Computed values

| Formula | Space group | System | Method | Remark | Static dielectric constant ε0 | experimental value |
|---|---|---|---|---|---|---|
| InAl2P3 | No. 9 | - | DFT-r2SCAN | - | 10.5 | - |
| Y2HfZrN2O4 | No. 5 | - | DFT-r2SCAN | - | 49.4 | - |
| CuBC4N4 | P-43m | - | r2SCAN+D4 | - | 3.3 | - |
| Sr2LaNbO6 | R-3 | - | r2SCAN+D3(BJ) | - | 63.5 | Sr(La0.5Nb0.5)O3 (alloy, P21/c): static permittivity 27.5 (ceramic, at 8.3 GHz) |
| KLu2NbO6 | R3 | - | DFT-r2SCAN | - | 14.2 | - |
| Rb3BS3 | No. 14 | - | r2SCAN and r2SCAN+rVV10 | - | 6.6 | - |
| Ba3CaRu2O9 | P-3m1 | - | PBEsol+U | - | 25.0 | - |
| normal spinel MgIn2O4 | - | - | DFT-r2SCAN | - | 8.9 | - |
| Rb4SSe | P4/mmm | +1% biaxial strain in the (001) plane, other dimensions held | DFT-PBEsol | - | 6.4 | - |
| CuIn5Te8 | No. 111 | - | r2SCAN and r2SCAN+rVV10 | - | 13.0 | - |
| Tl5Se2I | No. 140 | - | r2SCAN and r2SCAN+rVV10 | - | 33.7 | - |
| BiInSe3 | No. 36 | - | r2SCAN and r2SCAN+rVV10 | - | 24.4 | - |
| TbNi(SO4)(OH)3 | No. 19 | - | r2SCAN+U and HSE06 | - | 7.5 | - |
| Ge | No. 96 | - | DFT-r2SCAN | - | 26.7 | Ge (Fd-3m): static permittivity 16 (n-type) |
| SrZnOTe | No. 186 | -0.75% biaxial strain in the (10-10) plane | DFT-r2SCAN | - | 10.8 | - |
| KCl2F | No. 123 | on the lattice of RbCl2F | DFT-r2SCAN | doubtful: two programs disagree under PBEsol | 16.5 | - |